First-principles data

Pd3In (#221)
functional: PBEsol+DMFT
Sommerfeld coefficient γ: 4.728 mJ/(mol K²)

Pt2Ni4Al3Ge3 (I4/mmm)
functional: PBEsol+DMFT
Sommerfeld coefficient γ: 10.06 mJ/(mol K²)

Ba2SrFe2O6 (I4/mmm)
functional: r2SCAN+U
CV at 50 K: 43 J/(mol K)
CV at 100 K: 113 J/(mol K)
CV at 200 K: 197 J/(mol K)
CV at 298 K: 232 J/(mol K)
CV at 600 K: 262 J/(mol K)
CV at 1000 K: 270 J/(mol K)

ScRhNiLi (F-43m)
functional: PBEsol+DMFT
Sommerfeld coefficient γ: 3.756 mJ/(mol K²)

Sc12TiIn3 (P4/mmm)
functional: r2SCAN
energy above the convex hull: 49 meV per atom
cohesive energy: 4.00 eV/atom
electronic DOS g(EF): 0.68 per eV per atom
γ_band: 25.6 mJ/(mol K²)
crystallographic density Dx: 4.18 g/cc

HfRuRhAl (#216)
functional: PET-OMAD-S (machine-learned potential)
lowest zone-center optical phonon frequency (negative if imaginary): 180.6 1/cm
coefficient of linear expansion at 300 K averaged over the three principal axes: 7.268 10⁻⁶/K
Grüneisen coefficient at a temperature of 300 K: 1.706
Cp(300 K): 93.04 J/(mol K)
S_298.15: 115.08 J/(mol K)

YV2Ge2 (I4/mmm)
functional: PBEsol+DMFT
Sommerfeld coefficient γ: 6.510 mJ/(mol K²)

Ba2In2Ge2As (#12)
functional: r2SCAN
energy above the convex hull: 129 meV per atom
cohesive energy: 3.39 eV/atom
electronic DOS g(EF): 0.25 per eV per atom
γ_band: 4.13 mJ/(mol K²)
crystallographic density Dx: 5.54 g/cc

BaNbS3 (#221)
functional: r2SCAN
energy above the convex hull: 59 meV per atom
cohesive energy: 5.17 eV/atom
electronic DOS g(EF): 0.28 per eV per atom
γ_band: 3.30 mJ/(mol K²)
crystallographic density Dx: 4.67 g/cc

WCrMnAl (#216)
functional: r2SCAN
energy above the convex hull: 128 meV per atom
cohesive energy: 4.60 eV/atom
electronic DOS g(EF): 0.74 per eV per atom
γ_band: 7.00 mJ/(mol K²)
crystallographic density Dx: 10.08 g/cc
SOC-corrected formation energy: -0.026 eV/atom

double perovskite Ba2MgWO6 (Fm-3m)
functional: r2SCAN, harmonic, at constant volume
r²SCAN-calculated harmonic lattice heat capacity Cv at 298 K: 199 J/(mol K)

MoGeSi (I4mm)
functional: PBEsol+DMFT
Sommerfeld coefficient γ: 0.612 mJ/(mol K²)

Ca3Cu4Al4 (#217)
functional: r2SCAN
energy above the convex hull: 64 meV per atom
cohesive energy: 3.54 eV/atom
electronic DOS g(EF): 0.67 per eV per atom
γ_band: 17.5 mJ/(mol K²)
crystallographic density Dx: 3.65 g/cc

C11b FeAl2
functional: r2SCAN
lowest zone-center optical phonon frequency (negative if imaginary): 278.1 1/cm
coefficient of linear expansion at 300 K averaged over the three principal axes: 8.360 10⁻⁶/K
linear thermal expansivity normal to the c-axis at 300 K: 8.232 10⁻⁶/K
CTE ∥ c at 300 K: 8.617 10⁻⁶/K
Grüneisen coefficient at a temperature of 300 K: 1.486
Cp(300 K): 63.06 J/(mol K)
measured: FeAl2 (phase not stated): linear thermal expansion coefficient = 11.2 10⁻⁶/K (293 K)

Pt12Zn3Ga (#123)
functional: r2SCAN
energy above the convex hull: 8 meV per atom
cohesive energy: 5.10 eV/atom
electronic DOS g(EF): 0.80 per eV per atom
γ_band: 30.1 mJ/(mol K²)
crystallographic density Dx: 18.27 g/cc
SOC-corrected formation energy: -0.358 eV/atom

LaSc4Te6 (#63)
functional: r2SCAN+rVV10
energy above the convex hull: 38 meV per atom
cohesive energy: 4.77 eV/atom
electronic DOS g(EF): 0.50 per eV per atom
γ_band: 13.0 mJ/(mol K²)
crystallographic density Dx: 5.88 g/cc
SOC-corrected formation energy: -1.480 eV/atom

Co4Pd3Pt2 (#12), cell parameters taken from Co4Pd3Ni2
functional: PBEsol+DMFT
Sommerfeld coefficient γ: 133.83 mJ/(mol K²)

Mn6NiRh5 (Immm)
functional: r2SCAN
energy above the convex hull: 0.0 meV per atom
cohesive energy: 4.68 eV/atom
electronic DOS g(EF): 0.60 per eV per atom
γ_band: 16.8 mJ/(mol K²)
crystallographic density Dx: 9.16 g/cc

MnGaB (#65)
functional: PBEsol+DMFT
Sommerfeld coefficient γ: 7.041 mJ/(mol K²)

Ni4Pt3 (#146)
functional: r2SCAN+DMFT at 600 K with a fixed double counting
magnetic-ion share of the DMFT DOS at the gap edge where that share is smaller (0 if gapless or if a wide band sets the gap): 0.00 %
electronic heat capacity coefficient by DMFT: 49.7 mJ/(mol K²)

La5PTe5 (#12)
functional: r2SCAN+rVV10
energy above the convex hull: 49 meV per atom
cohesive energy: 5.22 eV/atom
electronic DOS g(EF): 0.40 per eV per atom
γ_band: 10.4 mJ/(mol K²)
crystallographic density Dx: 5.85 g/cc
SOC-corrected formation energy: -1.835 eV/atom

La2Au4AlSi3 (#115)
functional: r2SCAN
energy above the convex hull: 10 meV per atom
cohesive energy: 4.65 eV/atom
electronic DOS g(EF): 0.31 per eV per atom
γ_band: 7.4 mJ/(mol K²)
crystallographic density Dx: 9.86 g/cc
SOC-corrected formation energy: -0.770 eV/atom

Sc3ZnN (Pm-3m)
functional: r2SCAN
energy above the convex hull: 11 meV per atom
cohesive energy: 4.77 eV/atom
electronic DOS g(EF): 0.23 per eV per atom
γ_band: 2.75 mJ/(mol K²)
crystallographic density Dx: 4.21 g/cc

Cs2AgCaBr6 (#123)
functional: r2SCAN+rVV10
energy above the convex hull: 36 meV per atom
cohesive energy: 3.23 eV/atom
electronic DOS g(EF): 0.34 per eV per atom
γ_band: 8.0 mJ/(mol K²)
crystallographic density Dx: 4.40 g/cc

VRh3 (Pm-3m), +2.4% biaxial strain in the (111) plane, other dimensions held
functional: PBEsol+DMFT
Sommerfeld coefficient γ: 7.112 mJ/(mol K²)

Ca3Ni4Sn2 (#12)
functional: r2SCAN
energy above the convex hull: 73 meV per atom
cohesive energy: 3.84 eV/atom
electronic DOS g(EF): 0.57 per eV per atom
γ_band: 12.15 mJ/(mol K²)
crystallographic density Dx: 5.39 g/cc
SOC-corrected formation energy: -0.350 eV/atom

Zr4CoRu3 (P4/mmm)
functional: r2SCAN
energy above the convex hull: 7 meV per atom
cohesive energy: 6.41 eV/atom
electronic DOS g(EF): 0.38 per eV per atom
γ_band: 7.20 mJ/(mol K²)
crystallographic density Dx: 8.80 g/cc

KPu2F8 (#12)
functional: r2SCAN+U
energy above the convex hull: 14 meV per atom
electronic DOS g(EF): 0.76 per eV per atom
γ_band: 19.8 mJ/(mol K²)
crystallographic density Dx: 6.78 g/cc
DOS at EF with SOC: 0.76 per eV per atom

Y3Co7Pt2 (#166)
functional: PBEsol+DMFT
Sommerfeld coefficient γ: 99.20 mJ/(mol K²)

Ba2Pt3Ga (#25)
functional: r2SCAN
energy above the convex hull: 75 meV per atom
cohesive energy: 4.83 eV/atom
electronic DOS g(EF): 0.50 per eV per atom
γ_band: 7.02 mJ/(mol K²)
crystallographic density Dx: 9.82 g/cc
SOC-corrected formation energy: -0.793 eV/atom

C14 MgCo2 (P63/mmc)
functional: r2SCAN+DMFT at 600 K with a fixed double counting
magnetic-ion share of the DMFT DOS at the gap edge where that share is smaller (0 if gapless or if a wide band sets the gap): 0.00 %
electronic heat capacity coefficient by DMFT: 18.6 mJ/(mol K²)

YScHf2As4 (P2/m)
functional: r2SCAN
energy above the convex hull: 26 meV per atom
cohesive energy: 5.45 eV/atom
electronic DOS g(EF): 0.40 per eV per atom
γ_band: 7.52 mJ/(mol K²)
crystallographic density Dx: 7.82 g/cc
SOC-corrected formation energy: -1.406 eV/atom